compound; symmetry; theory; remark; result
tetragonal La₂AgGa₇; No. 99; DFT-r2SCAN; metallic, and in good metals electrons carry most of the heat; "bulk/shear modulus ratio 2.51; longitudinal elastic wave velocity (vl) 4.05 km s⁻¹; vt 2.07 km s⁻¹; average elastic wave velocity vm 2.31 km s⁻¹; TD 252 K; κph,min 0.61 W m-1 K-1"
tetragonal Y₄Pd₁₅In; No. 123; DFT-r2SCAN; -; maximum ρλ over the transport axes 27.7 ×10⁻¹⁶ Ω m²
hexagonal Eu₃Rh₄Al₁₂; No. 194; DFT-r2SCAN; -; "nearest-neighbour Rh–Al distance 2.40 angstrom; nearest-neighbour Eu–Al distance 2.96 angstrom"
monoclinic RbCsAg₂Au₂P₂; No. 5; AM05; -; cell volume per atom 32.0 A^3/atom